Simulation summary

Q: What does r²SCAN give for Cu2BeSiO4 [Pc, #7]?
A: The calculated E_gap is 0.91 eV.

Q: What does HSE06 give for Na3Y3IrO8 [R-3m, #166]?
A: The max abs(m) in Ir atomic spheres is 0.55 Bohr magnetons.

Q: What does r²SCAN give for RbCo2Se3 [Cmcm] (at 300 K)?
A: The median free path of the heat carriers is 2.7 nm, the median vg of heat-carrying phonons is 1.2 km s⁻¹ and the τ_median of heat-conducting phonons is 2.2 ps.

Task: estimate the r²SCAN result for Ta4Zn5 [I4/mmm, #139].
Answer: color coordinate L* 76, CIELAB a* 0.00, b* coordinate in CIELAB colour space 1 and C* (CIELAB color) 1

Task: estimate the r2SCAN+rVV10 result for the Mössbauer signal from 119Sn nuclei in SrCaSnCl6 [P42nm, #102].
Answer: tin isomer shift referenced to SnO2 or CaSnO3 4.40 mm/s, quadrupolar splitting for Sn -0.17 mm/s, tin electric field gradient (Vzz) 1.96 ×10²¹ V/m² and asymmetry parameter η of the Sn EFG tensor 0.63

Task: estimate the vdW-DF-cx result for Mn substituting for Ni (site 1 of 2) in HfMoNi6 [P-6m2] (1 in 18) (remark: doubtful: it includes the strain energy of another functional's geometry).
Answer: substitution energy 0.54 eV

Q: What does r²SCAN give for BaFe2Ge2 [I4/mmm, #139]?
A: The shear modulus μ is 35 GPa and the Young's modulus E is 85 GPa.

Q: What does HSE06 give for Ca2MgTeO6 [P-1]?
A: The calculated Eg (direct) is 5.21 eV, the D_calc is 4.19 g/cm^3 and the signed distance to the hull of all other phases (positive above) is 48 meV/atom.

Task: estimate the r²SCAN result for Ca5Ta4O15 [P-3c1, #165].
Answer: shear modulus μ 73.4 GPa, Young's modulus E 190 GPa, Poisson's ratio ν 0.29, D_calc 6.39 g/cm^3, B 153 GPa and AU 0.11

Q: What does r2SCAN+rVV10 give for Na2AgRhBr6 [R3, #146]?
A: The mh (∥ ab) is 4.5 m₀ and the hole effective mass along the c axis is 4.8 m₀.

Q: What does r2SCAN shifted to the HSE06 gap give for Li3In3RhO8 [R-3m, #166]?
A: The calculated absorption edge offset above Eg is 0.11 eV, the energy at which direct absorption first reaches 10 per micrometre is 2.15 eV, the direct absorption coefficient at 589 nm is 5.7 per μm and the theoretical maximum power conversion efficiency of a 0.5 μm thick solar cell from direct absorption is 17.2 %.

Task: estimate the PBEsol result for ordered AlAgSe1.5S0.5 [Cm, #8] (at 2 GPa) (remark: doubtful).
Answer: mean electronic dielectric constant ε∞ 9.690 and orientationally averaged refractive index in the long-wavelength limit 3.113